At the HSE06 level, vanadium replacing lead in tetragonal plumbous oxide shows a ZPL of the conduction-band-to-defect transition (initial charge state +2) of 1.49 eV, a relaxation energy E$_{rel}$ (electron capture, initial charge +2) of 0.74 eV, an average phonon energy ⟨ħω⟩ for electron trapping at a defect of charge +2 of 75 meV, a lower bound to the Huang-Rhys S factor for electron capture at a centre in charge state +2 of 9.9, a classical electron capture barrier for charge state +2 of 0.19 eV and an emission maximum assuming radiative electron capture by a center of charge +2 of 0.75 eV.

At the r2SCAN with HSE06 band edges level, the point defect $\mathrm{Nb_{Si}}$ in MgSiAsP (I2$_{1}$2$_{1}$2$_{1}$) shows a ZPL of the conduction-band-to-defect transition (initial charge state +1) of 1.02 eV, a relaxation energy E$_{rel}$ (electron capture, initial charge +1) of 0.13 eV, an average phonon energy ⟨ħω⟩ for electron trapping at a defect of charge +1 of 35 meV, a lower bound to the Huang-Rhys S factor for electron capture at a centre in charge state +1 of 3.7, a classical electron capture barrier for charge state +1 of 1.47 eV and an emission maximum assuming radiative electron capture by a center of charge +1 of 0.88 eV.

According to r2SCAN+rVV10 with HSE06 band edges, a native vanadium interstitial in beta-divanadium pentoxide has a zero-phonon line (ZPL) for hole capture at q = +4 of 2.02 eV, a relaxation energy for hole capture in charge state +4 of 0.69 eV, an average phonon energy ⟨ħω⟩ for hole trapping at a defect of charge +4 of 90 meV, a lower bound on the electron–phonon coupling strength (Huang–Rhys S) for hole capture at defect charge +4 of 7.6, a classical activation energy for non-radiative capture of a hole by the defect with charge +4 of 0.65 eV and a photoluminescence peak energy for radiative recombination of a valence-band hole with the defect in charge state +4 of 1.34 eV.

According to r2SCAN with HSE06 band edges, the point defect $\mathrm{Mo_{Ta}}$ in Ta$_{2}$Pt$_{3}$Se$_{8}$ (Pbam) (remark: further charges may be stable) has a zero-phonon line (ZPL) for hole capture at q = 0 of 0.81 eV, a relaxation energy for hole capture in charge state 0 of 0.10 eV, a photoluminescence peak energy for radiative recombination of a valence-band hole with the defect in charge state 0 of 0.71 eV and a spectral width of the emission at T = 300 K (h⁺ capture, initial q = 0) of 0.17 eV.